Calculated properties

Q: What does HSE06 with spin–orbit coupling give for Ba$_{2}$MgGa$_{2}$P$_{4}$ (barium magnesium gallium phosphide) [C2/m]?
A: The ratio of electrical conductivity to relaxation time along the highest-conductivity axis at 600 K without doping is 0.0034 ×10¹⁸ per Ω m s, the ratio of electrical conductivity to relaxation time along the highest-conductivity axis at 900 K without doping is 0.12 ×10¹⁸ per Ω m s, the second-highest principal conductivity over scattering time at 600 K without doping is 0.0032 ×10¹⁸ per Ω m s, the second-highest principal conductivity over scattering time at 900 K without doping is 0.10 ×10¹⁸ per Ω m s, the undoped electrical conductivity over relaxation time along the third principal axis at 600 K is 0.00073 ×10¹⁸ per Ω m s and the undoped electrical conductivity over relaxation time along the third principal axis at 900 K is 0.021 ×10¹⁸ per Ω m s.

Q: What does r²SCAN with spin–orbit coupling give for Cu2 In2 S1 Se3 [C2] (remark: The undoped crystal's own electrons and holes change the coefficient by 10 μV/K or more up to 10¹⁸ per cm³ at 300 K, up to 10¹⁹ at 600 K and up to 10²⁰ at 900 K, and the second set's often at heavier doping and lower temperature too. Those values, of which some even have their sign reversed, hang on the gap, and on giving electrons and holes the same relaxation time. r2SCAN usually makes a gap too narrow. HSE06 gives these bands a gap of 0.85 eV)?
A: The ratio of electrical conductivity to relaxation time along the highest-conductivity axis at room temperature without doping is 0.11 ×10¹⁸ per Ω m s, the ratio of electrical conductivity to relaxation time along the highest-conductivity axis at 600 K without doping is 0.86 ×10¹⁸ per Ω m s, the ratio of electrical conductivity to relaxation time along the highest-conductivity axis at 900 K without doping is 2.2 ×10¹⁸ per Ω m s, the second-highest principal conductivity over scattering time at room temperature without doping is 0.11 ×10¹⁸ per Ω m s, the second-highest principal conductivity over scattering time at 600 K without doping is 0.83 ×10¹⁸ per Ω m s and the second-highest principal conductivity over scattering time at 900 K without doping is 2.1 ×10¹⁸ per Ω m s.

Q: What does r²SCAN with spin–orbit coupling give for CuHg$_{2}$AlTe$_{4}$ (copper mercury aluminum telluride) [Pmn2$_{1}$] (remark: The undoped crystal's own electrons and holes change the coefficient by 10 μV/K or more up to 10¹⁸ per cm³ at 600 K and up to 10¹⁹ at 900 K, and the second set's often at heavier doping and lower temperature too. Those values, of which some even have their sign reversed, hang on the gap, and on giving electrons and holes the same relaxation time. r2SCAN usually makes a gap too narrow. HSE06 gives these bands a gap of 0.80 eV)?
A: The undoped conductivity σ along lattice vector a divided by scattering time τ at 900 K is 0.38 ×10¹⁸ per Ω m s, the b-axis electrical conductivity per relaxation time σ/τ of the undoped material at 600 K is 0.070 ×10¹⁸ per Ω m s and the b-axis electrical conductivity per relaxation time σ/τ of the undoped material at 900 K is 0.38 ×10¹⁸ per Ω m s.

Q: What does HSE06 with spin–orbit coupling give for NaPd$_{3}$Si$_{2}$ (sodium palladium silicide) [Imm2]?
A: The σ/τ (undoped, 300 K) is 210 ×10¹⁸ per Ω m s, the σ/τ (undoped, 600 K) is 210 ×10¹⁸ per Ω m s and the σ/τ (undoped, 900 K) is 210 ×10¹⁸ per Ω m s.

Q: What does r²SCAN with spin–orbit coupling give for orthorhombic CuS [Cmcm] (remark: The undoped crystal's own electrons and holes change the coefficient by 10 μV/K or more up to 10²¹ per cm³ at 300 K, up to 10²¹ at 600 K and up to 10²¹ at 900 K, and the second set's often at heavier doping and lower temperature too. Those values hang on the overlap, and on giving electrons and holes the same relaxation time. r2SCAN can close a real gap. HSE06 gives these bands no gap)?
A: The σ/τ (undoped, 300 K) is 230 ×10¹⁸ per Ω m s, the σ/τ (undoped, 600 K) is 230 ×10¹⁸ per Ω m s and the σ/τ (undoped, 900 K) is 230 ×10¹⁸ per Ω m s.

Q: What does HSE06 with spin–orbit coupling give for AuAlTe$_{2}$ (gold aluminum telluride) [Ibam]?
A: The undoped conductivity σ along lattice vector a divided by scattering time τ at 900 K is 0.00059 ×10¹⁸ per Ω m s, the b-axis electrical conductivity per relaxation time σ/τ of the undoped material at 900 K is 0.00057 ×10¹⁸ per Ω m s and the σ$_{c}$/τ (undoped, 900 K) is 0.0011 ×10¹⁸ per Ω m s.

Q: What does HSE06 with spin–orbit coupling give for CaRh$_{2}$Ge$_{2}$ (calcium rhodium germanide) [I4/mmm]?
A: The σ/τ (undoped, 300 K) is 480 ×10¹⁸ per Ω m s, the σ/τ (undoped, 600 K) is 480 ×10¹⁸ per Ω m s and the σ/τ (undoped, 900 K) is 480 ×10¹⁸ per Ω m s.

Q: What does r²SCAN with spin–orbit coupling give for Ge1 S3 Sn1 [P2$_{1}$/c]?
A: The ratio of electrical conductivity to relaxation time along the highest-conductivity axis at 900 K without doping is 0.00040 ×10¹⁸ per Ω m s, the second-highest principal conductivity over scattering time at 900 K without doping is 0.00027 ×10¹⁸ per Ω m s and the undoped electrical conductivity over relaxation time along the third principal axis at 900 K is 0.00013 ×10¹⁸ per Ω m s.

Task: estimate the r²SCAN with spin–orbit coupling result for CaAuSb (calcium gold antimonide) [P6$_{3}$/mmc] (remark: The undoped crystal's own electrons and holes change the coefficient by 10 μV/K or more up to 10²⁰ per cm³ at 300 K, up to 10²⁰ at 600 K and up to 10²⁰ at 900 K, and the second set's often at heavier doping and lower temperature too. Those values, of which some even have their sign reversed, hang on the overlap, and on giving electrons and holes the same relaxation time. r2SCAN can close a real gap).
Answer: σ/τ (undoped, 300 K) 24 ×10¹⁸ per Ω m s, σ/τ (undoped, 600 K) 29 ×10¹⁸ per Ω m s and σ/τ (undoped, 900 K) 34 ×10¹⁸ per Ω m s

Q: What does r²SCAN with spin–orbit coupling give for Cu$_{4}$In$_{3}$AlSe$_{8}$ (copper indium aluminum selenide) [P1] (remark: The undoped crystal's own electrons and holes change the coefficient by 10 μV/K or more up to 10¹⁹ per cm³ at 600 K and up to 10²⁰ at 900 K, and the second set's often at heavier doping and lower temperature too. Those values, of which some even have their sign reversed, hang on the gap, and on giving electrons and holes the same relaxation time. r2SCAN usually makes a gap too narrow. HSE06 gives these bands a gap of 1.01 eV)?
A: The σ/τ (undoped, 300 K) is 0.0046 ×10¹⁸ per Ω m s, the σ/τ (undoped, 600 K) is 0.23 ×10¹⁸ per Ω m s and the σ/τ (undoped, 900 K) is 1.0 ×10¹⁸ per Ω m s.

Task: estimate the HSE06 with spin–orbit coupling result for ordered GeTe$_{0.5}$Se$_{0.5}$ [Pmc2$_{1}$].
Answer: undoped conductivity σ along lattice vector a divided by scattering time τ at room temperature 0.0033 ×10¹⁸ per Ω m s, undoped conductivity σ along lattice vector a divided by scattering time τ at 600 K 0.40 ×10¹⁸ per Ω m s, undoped conductivity σ along lattice vector a divided by scattering time τ at 900 K 2.5 ×10¹⁸ per Ω m s, b-axis electrical conductivity per relaxation time σ/τ of the undoped material at room temperature 0.0015 ×10¹⁸ per Ω m s, b-axis electrical conductivity per relaxation time σ/τ of the undoped material at 600 K 0.22 ×10¹⁸ per Ω m s and b-axis electrical conductivity per relaxation time σ/τ of the undoped material at 900 K 1.6 ×10¹⁸ per Ω m s

Q: What does r²SCAN with spin–orbit coupling give for LaSe$_{2}$ (lanthanum selenide) [P4/nmm] (remark: The undoped crystal's own electrons and holes change the coefficient by 10 μV/K or more up to 10²⁰ per cm³ at 300 K, up to 10²¹ at 600 K and up to 10²¹ at 900 K, and the second set's often at heavier doping and lower temperature too. Those values hang on the overlap, and on giving electrons and holes the same relaxation time. r2SCAN can close a real gap)?
A: The undoped conductivity σ along lattice vector a divided by scattering time τ at room temperature is 730 ×10¹⁸ per Ω m s, the undoped conductivity σ along lattice vector a divided by scattering time τ at 600 K is 730 ×10¹⁸ per Ω m s and the undoped conductivity σ along lattice vector a divided by scattering time τ at 900 K is 730 ×10¹⁸ per Ω m s.

Task: estimate the r²SCAN with spin–orbit coupling result for Br1 Mo1 S1 [F$\bar{4}$3m] (remark: The undoped crystal's own electrons and holes change the coefficient by 10 μV/K or more up to 10¹⁸ per cm³ at 600 K and up to 10²⁰ at 900 K, and the second set's often at heavier doping and lower temperature too. Those values, of which some even have their sign reversed, hang on the gap, and on giving electrons and holes the same relaxation time. r2SCAN usually makes a gap too narrow. HSE06 gives these bands a gap of 1.72 eV; The holes are so heavy that they may hop rather than move in bands, which the calculation assumes).
Answer: σ/τ (undoped, 600 K) 0.0012 ×10¹⁸ per Ω m s and σ/τ (undoped, 900 K) 0.049 ×10¹⁸ per Ω m s

Task: estimate the hybrid DFT (HSE06) result for DyMoB$_{4}$ (dysprosium molybdenum boride) [Pbam].
Answer: undoped conductivity σ along lattice vector a divided by scattering time τ at room temperature 0.00032 ×10¹⁸ per Ω m s, undoped conductivity σ along lattice vector a divided by scattering time τ at 600 K 0.11 ×10¹⁸ per Ω m s, undoped conductivity σ along lattice vector a divided by scattering time τ at 900 K 0.93 ×10¹⁸ per Ω m s, b-axis electrical conductivity per relaxation time σ/τ of the undoped material at room temperature 0.00017 ×10¹⁸ per Ω m s, b-axis electrical conductivity per relaxation time σ/τ of the undoped material at 600 K 0.063 ×10¹⁸ per Ω m s and b-axis electrical conductivity per relaxation time σ/τ of the undoped material at 900 K 0.56 ×10¹⁸ per Ω m s

Task: estimate the r²SCAN with spin–orbit coupling result for RuB$_{2}$ (ruthenium boride) [Pmmn] (remark: The undoped crystal's own electrons and holes change the coefficient by 10 μV/K or more up to 10²¹ per cm³ at 300 K, up to 10²¹ at 600 K and up to 10²¹ at 900 K, and the second set's often at heavier doping and lower temperature too. Those values, of which some even have their sign reversed, hang on the overlap, and on giving electrons and holes the same relaxation time. r2SCAN can close a real gap. HSE06 gives these bands no gap).
Answer: σ/τ (undoped, 300 K) 270 ×10¹⁸ per Ω m s, σ/τ (undoped, 600 K) 270 ×10¹⁸ per Ω m s and σ/τ (undoped, 900 K) 270 ×10¹⁸ per Ω m s

Q: What does HSE06 with spin–orbit coupling give for S1 Sc2 Si1 [R$\bar{3}$m]?
A: The σ/τ (undoped, 300 K) is 210 ×10¹⁸ per Ω m s, the σ/τ (undoped, 600 K) is 210 ×10¹⁸ per Ω m s and the σ/τ (undoped, 900 K) is 220 ×10¹⁸ per Ω m s.